Simulation summary

Q: What does PET-MAD-S 1.6 (machine-learned potential) give for InAlN2 in P3m1?
A: The volume of the conventional unit cell (4 atoms) is 51.50 Å³.

Q: What does PBE give for CoGe in P6/mmm?
A: The volume of the conventional unit cell is 83.46 Å³, the number of atoms in the cell is 6 and the volume per atom is 13.91 Å³.

Task: estimate the CHGNet 0.3.0 (machine-learned potential) result for CdS in P6<sub>3</sub>mc.
Answer: volume of the conventional unit cell 419.3 Å³ and number of formula units Z 8

Q: What does r²SCAN give for CaRuRhP<sub>2</sub> in P4/nmm?
A: The volume of the conventional unit cell is 158.9 Å³ and the number of atoms in the cell is 10.